First-principles data

At the DFT-PBEsol level, orthorhombic Pd₆In₃Tl₂Ga (Cmmm) shows a unit-cell volume of 413.2 Å³ and a number of atoms in the cell of 24. According to DFT-PBEsol, otavite (CdCO3) (R-3c) has a unit-cell volume (hexagonal axes, Z = 6) of 344.7 Å³ and a volume per atom of 11.49 Å³. According to r²SCAN+SOC, monoclinic CaC₂N₂Se₂ (C2/c) has a unit-cell volume of 529.7 Å³ and a number of atoms in the cell of 28. At the SOGGA level, orthorhombic MgScTiCSn (Pmmm) shows a unit-cell volume of 81.99 Å³, a number of atoms in the cell of 5 and a volume per atom of 16.40 Å³. According to GAM, cubic tungsten triselenide (WSe₃) (Im-3) has a unit-cell volume (Z = 8) of 761.3 Å³ and a volume per atom of 23.79 Å³. According to r²SCAN+rVV10, orthorhombic La₃As₂P (Immm) has a unit-cell volume (Z = 2) of 346.2 Å³. According to DFT-HSE06, orthorhombic gallium sesquioxide (Ga₂O₃) (Pbcn) has a unit-cell volume (20 atoms) of 187.3 Å³ and a volume per atom of 9.363 Å³. At the DFT-r2SCAN level, double perovskite Cs₂NaInBr₆ shows a unit-cell volume (Z = 4) of 1395 Å³.